Simulation summary

r2SCAN+rVV10 with HSE06 band edges gives the C-type Dy2O3 (110)/spinel MgSc2S4 (110) heterojunction (remark: 4f levels left out) a valence band step from MgSc2S4 to Dy2O3 of -0.89 eV and a conduction band step from MgSc2S4 to Dy2O3 of 2.00 eV.
r2SCAN+rVV10 with HSE06 band edges predicts that the rhombohedral RbIO3 (11-20)/orthorhombic Bi2S3 (100) heterojunction has a valence band step from Bi2S3 to RbIO3 of -0.69 eV.
r2SCAN+rVV10 with HSE06 band edges gives the orthorhombic YF3 (010)/orthorhombic GeSe (001) heterojunction a valence band step from GeSe to YF3 of -5.61 eV and a conduction band step from GeSe to YF3 of 3.37 eV.
r2SCAN+rVV10 with HSE06 band edges predicts that the tetragonal ZnP2 (001)/orthorhombic LiC (101) heterojunction, lattice match 2 has a valence band step from LiC to ZnP2 of 2.63 eV and a conduction band step from LiC to ZnP2 of 0.114 eV.
r2SCAN+rVV10 with HSE06 band edges gives the rhombohedral MoS2 (0001)/hexagonal ZnO (0001)A heterojunction a valence band step from ZnO to MoS2 of 0.12 eV and a conduction band step from ZnO to MoS2 of -0.99 eV.
r2SCAN+rVV10 with HSE06 band edges predicts that the cubic SiGe (110)/cubic Na2Se (110) heterojunction has a valence band step from Na2Se to SiGe of 2.24 eV and a conduction band step from Na2Se to SiGe of 0.30 eV.
r2SCAN+rVV10 with HSE06 band edges predicts that the cubic LiI (100)/cubic ScNiSb (100) heterojunction has a valence band step from ScNiSb to LiI of -3.25 eV and a conduction band step from ScNiSb to LiI of 1.35 eV.
r2SCAN+rVV10 gives the cubic ZnSe (100)/tetragonal ZnSiAs2 (100) heterojunction, lattice match 3 (remark: not checked against measurements) a valence band step from ZnSiAs2 to ZnSe of -0.41 eV and a conduction band step from ZnSiAs2 to ZnSe of 0.04 eV.
r2SCAN+rVV10 with dielectric-dependent hybrid r2SCAN band edges predicts that the cubic InSb (110)/cubic CdTe (110) heterojunction has a valence band step from CdTe to InSb of 0.91 eV. In experiments on the interface of InSb with CdTe, the valence band offset is 0.87 eV (in size, (100) face, room temperature deposit, not ordered, abrupt interface, soft X-ray photoemission).
DFT-HSE06 predicts that the cubic GaAs (111)B/cubic AlP (111)A heterojunction, lattice match 3 (remark: not checked against measurements) has a valence band step from AlP to GaAs of 1.19 eV.
r2SCAN+rVV10 with HSE06 band edges gives the orthorhombic Ag2O3 (010)/orthorhombic GeSe (001) heterojunction a valence band step from GeSe to Ag2O3 of -1.32 eV and a conduction band step from GeSe to Ag2O3 of -0.95 eV.
r2SCAN+rVV10 with HSE06 band edges predicts that the hexagonal MoTe2 (0001)/orthorhombic BaCl2 (001) heterojunction has a valence band step from BaCl2 to MoTe2 of 2.09 eV and a conduction band step from BaCl2 to MoTe2 of -2.95 eV.
DFT-HSE06 predicts that the tetragonal CdZnTe2 (001) [zincblende (100)]/cubic AlSb (100) heterojunction, lattice match 2 (remark: not checked against measurements) has a valence band step from AlSb to CdZnTe2 of -0.12 eV and a conduction band step from AlSb to CdZnTe2 of -0.14 eV.
r2SCAN+rVV10 with HSE06 band edges predicts that the cubic MgS (100)/tetragonal AlInP2 (001) [zincblende (100)] heterojunction has a valence band step from AlInP2 to MgS of -1.29 eV and a conduction band step from AlInP2 to MgS of 0.362 eV.
r2SCAN+rVV10 with HSE06 band edges predicts that the tetragonal BaSrTi2O6 (100) [perovskite (110)]/cubic AlP (110) heterojunction has a valence band step from AlP to BaSrTi2O6 of -2.71 eV and a conduction band step from AlP to BaSrTi2O6 of -1.67 eV.
r2SCAN+rVV10 with HSE06 band edges gives the cubic AlP (110)/rhombohedral Y6WO12 (10-11) heterojunction, lattice match 3 a valence band step from Y6WO12 to AlP of 2.57 eV and a conduction band step from Y6WO12 to AlP of 0.421 eV.
r2SCAN+rVV10 with HSE06 band edges gives Pbcn Rh2O3(010) on P3121 Te(10-10) a valence band step from Te to Rh2O3 of -1.20 eV and a conduction band step from Te to Rh2O3 of 0.953 eV.
r2SCAN+rVV10 with HSE06 band edges predicts that P63/mmc MoS2(0001) on P63/mmc WS2(0001), fit 2 has a valence band step from WS2 to MoS2 of -0.241 eV and a conduction band step from WS2 to MoS2 of -0.299 eV.
r2SCAN+rVV10 with HSE06 band edges gives the cubic AlP (110)/triclinic HfZrO4 (001) [baddeleyite (001)] heterojunction a valence band step from HfZrO4 to AlP of 2.04 eV and a conduction band step from HfZrO4 to AlP of -1.07 eV.
r2SCAN+rVV10 with HSE06 band edges predicts that Pn-3m Cu2O(110) on P4/nmm BaZrN2(001) has a valence band step from BaZrN2 to Cu2O of -0.361 eV and a conduction band step from BaZrN2 to Cu2O of -0.393 eV.